Simulation summary

Calculations on CsU2Se6 (No. 71) with r²SCAN+rVV10 yield a volume of the conventional unit cell (Z = 2) of 526.3 Å³.
With GGA-PBE, we obtain for rocksalt ScN a unit-cell volume of 91.89 Å³ and a number of atoms in the cell of 8.
Calculations on antifluorite K2O (Fm-3m) with PET-OMAD-S (machine-learned potential) yield a volume of the conventional unit cell (12 atoms) of 253.9 Å³ and a volume per atom of 21.16 Å³.
With MACE-MPA-0 (machine-learned potential), we obtain for AlGaMgO4 (No. 74) a unit cell volume (28 atoms) of 286.3 Å³.
Calculations on SrCaSi2P4 (I-4) with r²SCAN+rVV10 yield a cell volume V of 352.5 Å³ and a number of formula units Z of 2.
With r²SCAN+rVV10, we obtain for Ba2SrSnS4 (Imma) a unit cell volume (32 atoms) of 934.7 Å³ and a volume per atom of 29.21 Å³.
With PET-OMat-S (machine-learned potential), we obtain for Co6CdHg2Si3 (No. 65) a cell volume V of 311.6 Å³ and a number of atoms in the cell of 24.
Calculations on BaIr4S8 (No. 12) with r²SCAN yield a conventional cell volume (Z = 2) of 480.7 Å³ and a volume per atom of 18.49 Å³.
Calculations on Fe3Al2Si4 (Cmcm) with MACE-MPA-0 (a learned potential that was trained on PBE), at its own relaxed structure and not DFT's yield a volume of the unit cell (36 atoms) of 440.6 Å³.
With r²SCAN, we obtain for kesterite Cu2ZnGeTe4 a unit cell volume of 434.9 Å³ and a number of atoms in the cell of 16.
Calculations on Sc5SiSeS4 (No. 12) with MACE-MPA-0 (machine-learned potential) yield a unit cell volume (Z = 2) of 442.7 Å³.
With GGA-PBEsol, we obtain for Li16Nb2P8O (No. 148) a cell volume (hexagonal axes, Z = 3) of 1270 Å³.
With DFT-LDA, we obtain for YN2 (No. 225) a unit-cell volume (Z = 4) of 157.8 Å³.
Calculations on Rb2AgPdCl5 (No. 123) with DFT-LDA yield a cell volume (9 atoms) of 231.8 Å³.
With HSE, we obtain for TaIr2Ni (No. 123) a volume of the conventional unit cell of 55.62 Å³ and a number of atoms in the cell of 4.
Calculations on Fe2PtNi9 (No. 123) with MACE-MPA-0 (machine-learned potential) yield a cell volume V of 138.4 Å³ and a number of formula units Z of 1.